DFT results

YAgAl in P-6m2 by GGA-PBEsol → volume of the conventional unit cell 125.5 Å³, number of formula units Z 2
Ca2Ag2Zn in C2/m by HSE → volume of the conventional unit cell 246.5 Å³, number of formula units Z 2, volume per atom 24.65 Å³
K5V3F20 in P21/c by r2SCAN+rVV10 → volume of the unit cell (56 atoms) 773.4 Å³
ZrTaWSi6 in P2 by GGA-PBEsol → volume of the unit cell 130.8 Å³, number of atoms in the cell 9
LiCu2Sn in Pmmn by r²SCAN → unit cell volume (Z = 2) 116.2 Å³, volume per atom 14.52 Å³
Nb5N7 in Immm by GGA-PBEsol → unit-cell volume 277.2 Å³, number of formula units Z 2, volume per atom 11.55 Å³
GeSiO4 in Cmmm by MACE-MPA-0 (machine-learned potential) → volume of the conventional unit cell 106.4 Å³, number of formula units Z 2
V12O29 in C2/m by r2SCAN+U → unit cell volume (82 atoms) 997.1 Å³
Sc6BiSe3 in P21/m by GGA-PBEsol → unit cell volume 437.4 Å³, number of formula units Z 2
SnMoS4 in P-6m2 by DFT-LDA → unit-cell volume (Z = 1) 112.6 Å³
Ga2Al2PSbAs2 in Fmm2 by HSE → unit cell volume (32 atoms) 756.6 Å³, volume per atom 23.64 Å³
TiTe2Se in P21/m by HSE06+D3(BJ) → cell volume V (Z = 2) 180.3 Å³